{"compound": "Zn2Pt5Hf", "space_group": "I4/mmm", "method": "r²SCAN", "N(EF) [per eV per atom]": 0.34}
{"compound": "IrPtAgO6", "space_group": "P-31c", "method": "r²SCAN", "N(EF) [per eV per atom]": 0.34}
{"compound": "Ni2Sc3Ge3", "space_group": "Cmcm", "method": "r²SCAN", "N(EF) [per eV per atom]": 0.34}
{"compound": "Pt4NiLa2As3", "space_group": "P-4m2", "method": "r²SCAN", "N(EF) [per eV per atom]": 0.63}